First-principles data

With r2SCAN+U shifted to the HSE06 gap, we obtain for Cr2MnTlO8 (space group C2/m, monoclinic) a static index of refraction (electronic only) of 2.14, an electronic contribution to the dielectric constant of 4.57, an index of refraction at 589 nm of 2.25, an optical anisotropy Δn in the long-wavelength limit of 0.110, a birefringence at a wavelength of 589 nm of 0.143 and an Abbe's number of 13.

Calculations on FeAsSe (space group P21/c) with r2SCAN shifted to the HSE06 gap yield a static index of refraction (electronic only) of 4.37, an electronic contribution to the dielectric constant of 19.1, an index of refraction at 589 nm of 4.91, an optical anisotropy Δn in the long-wavelength limit of 0.015, a birefringence at a wavelength of 589 nm of 0.505 and a photon energy at which the direct absorption coefficient reaches 1 μm⁻¹ of 1.32 eV.